Calculated properties

[r²SCAN] L21 Ni₂FeGa(110) surface, outermost layer Ni₂FeGa, subsurface Ni₂FeGa: outer atoms move out from slab middle (Ni) = -0.13 Å, outer atoms move out from slab middle (Fe) = 0.04 Å, outer atoms move out from slab middle (Ga) = 0.14 Å
[r2SCAN with HSE06 band edges] SrSnV2O8 [C2/c], O vacancy, site 8f at 0.23 0.23 0.21, in the growth that favours it most: formation energy with Fermi level at valence band top (charge +2) = -3.61 eV, formation energy with Fermi level at valence band top (charge +1) = -0.90 eV, formation energy with Fermi level at valence band top (charge 0) = 2.35 eV, formation energy with Fermi level at valence band top (charge -1) = 6.21 eV
[LDA] Hg3 S1 Te2 [P1]: calculated smallest direct gap = 0.569 eV
[r²SCAN] Rb1 S2 Y1 [P6₃/mmc]: lowest optical phonon at the zone centre (negative if imaginary) = 47.26 cm⁻¹, mean electronic relative permittivity = 4.413, long-wavelength refractive index (mean over directions) = 2.101, birefringence (extraordinary less ordinary index) = -0.197
[r2SCAN+rVV10] Ir1 Te4 V1 [Pmn2₁]: net moment = 0.0 μB/atom
[r2SCAN+rVV10] Hg1 Rb2 Sn1 Te4 [I4̄2m], evaluated at temperature T = 300 K: cubic forces at classical thermal displacements percent of harmonic = 24, four phonon percent of heat carrying phonons scattering = 12, tunnelling percent of conductivity = 11
[r²SCAN] UCuSb2 [P21/m]: plasma frequency = 3.69 eV, rms Fermi velocity = 5.55 ×10⁵ m/s, resistivity times mean free path = 27.4 ×10⁻¹⁶ Ω m², lowest plasma frequency = 1.71 eV, highest plasma frequency = 4.40 eV, resistivity times mean free path along best axis = 21.9 ×10⁻¹⁶ Ω m²
[r²SCAN] Nd2LuGa5O12 [I-42d]: energy of formation = -2.7 eV/atom